Computed values

1. melt-quenched amorphous Mo37W13B40N10: r2SCAN (remark: a learned potential made the glass) dens. 9.69 g/cm^3
2. NbCuGe in No. 129: r2SCAN mass per unit volume 8.61 g/cm^3, decomposition energy ΔEd (compound minus competing phases) -6 meV/atom, cohesive energy 5.08 eV/atom, electronic DOS g(EF) 0.18 per eV per atom
3. CeFe3B2 in P6/mmm: PBEsol mass per unit volume 8.506 g/cm^3, average nearest-neighbor distance ⟨dNN⟩ 2.182 Å, cell length a 5.107 Å, lattice constant c 2.846 Å, ⟨d⟩ from the Fe site to its 4 NNs 2.049 Å
4. Ag2IBr in No. 122: r2SCAN+rVV10 mass per unit volume 5.48 g/cm^3, decomposition energy ΔEd (compound minus competing phases) 49 meV/atom, cohesive energy 2.62 eV/atom
5. Sc2SbS in Pnma: r2SCAN mass per unit volume 4.58 g/cm^3, decomposition energy ΔEd (compound minus competing phases) -10 meV/atom, cohesive energy 5.01 eV/atom, electronic DOS g(EF) 0.36 per eV per atom
6. Ti3Ta5C4 in No. 26: r2SCAN mass per unit volume 11.22 g/cm^3, decomposition energy ΔEd (compound minus competing phases) 21 meV/atom, cohesive energy 7.73 eV/atom, electronic DOS g(EF) 0.45 per eV per atom
7. Ca3RuO6 in No. 12: r2SCAN mass per unit volume 4.066 g/cm^3, average nearest-neighbor distance ⟨dNN⟩ 2.038 Å, cell length a 9.622 Å, cell length b 5.695 Å, lattice constant c 5.682 Å, lattice angle β of the conventional cell 123.7 deg
8. MnCu3As2 in P4/nmm: r2SCAN mass per unit volume 7.55 g/cm^3, cohesive energy 3.56 eV/atom, electronic DOS g(EF) 0.235 per eV per atom